Crystal & Symmetry & System & Method & Result & experimental value \\
\hline
MgGeN$_{2}$ (magnesium germanium nitride) & R-3m, rhombohedral & - & GGA-PBEsol & C$_{p}$ at room temperature 74.04 J/(mol K); S at 298.15 K 58.56 J/(mol K); n$_{avg}$ (long-wavelength limit, mean over directions) 2.509; birefringence (n$_{e}$ − n$_{o}$) -0.198 & - \\
B3 aluminium antimonide (AlSb) & - & at a pressure of 6 GPa & GGA-PBEsol & C$_{p}$ at room temperature 44.60 J/(mol K); S at 298.15 K 65.78 J/(mol K) & AlSb (F-43m) at ambient pressure: heat capacity 47 J/(mol K) (298 K), standard entropy 15.36 cal/(mol K) (298 K) \\
BiY$_{4}$As$_{3}$ & Pm-3m, cubic & - & GGA-PBEsol & C$_{p}$ at room temperature 194.40 J/(mol K); S at 298.15 K 293.76 J/(mol K) & - \\
ordered Sn$_{0.875}$Ge$_{0.125}$ & P-43m, cubic & - & GGA-PBEsol & C$_{p}$ at room temperature 24.18 J/(mol K); S at 298.15 K 43.03 J/(mol K) & - \\
rock-salt CsF & Fm-3m & at 2 GPa & GGA-PBEsol & C$_{p}$ at room temperature 49.72 J/(mol K); S at 298.15 K 87.40 J/(mol K) & CsF (Fm-3m) at ambient pressure: heat capacity 52 J/(mol K) (298 K), standard entropy 92.8 J/(mol K) (298 K) \\
zincblende Sn$_{0.5}$Ge$_{0.5}$ & - & - & GGA-PBEsol & C$_{p}$ at room temperature 23.82 J/(mol K); S at 298.15 K 38.56 J/(mol K) & - \\
BiSc$_{2}$Sb & P4/mmm, tetragonal & - & GGA-PBEsol & C$_{p}$ at room temperature 96.84 J/(mol K); S at 298.15 K 150.20 J/(mol K) & - \\
rocksalt scandium monobismuthide (ScBi) & Fm-3m, cubic & - & GGA-PBEsol & C$_{p}$ at room temperature 48.76 J/(mol K); S at 298.15 K 80.08 J/(mol K) & - \\